{"compound": "CaMgO2", "space_group": "Pnma", "method": "r²SCAN", "band gap pressure coefficient [meV/GPa]": 42.1, "calculated band-gap deformation potential dE_g/d ln V [eV]": -5.34, "calculated direct band gap deformation potential ∂E_g,dir/∂ln V [eV]": -5.34, "bulk modulus [GPa]": 127}
{"compound": "Sb4PTe7", "space_group": "P-3m1", "method": "r2SCAN+rVV10", "antimony 5s occupation number per atom": 1.9, "occupied Sb 5s band center relative to the Fermi level [eV]": -9.54, "antimony 5p occupation number per atom": 2.8, "occupied Sb 5p band center relative to the Fermi level [eV]": -4.41, "phosphorus 3p occupation number per atom": 3.2, "occupied P 3p band center relative to the Fermi level [eV]": -4.18}